{"compound": "FeRh3Al2 intermetallic", "space_group": "P4/mmm, #123", "method": "MACE-MPA-0 (machine-learned potential)", "remark": "without LO-TO splitting", "top optical phonon [cm⁻¹]": 345}